| Formula | Space group | Functional | Cell volume [Å³] | Number of formula units Z |
|---|---|---|---|---|
| Pt₄SnSi₃ | P2₁ | r2SCAN | 266.9 | 2 |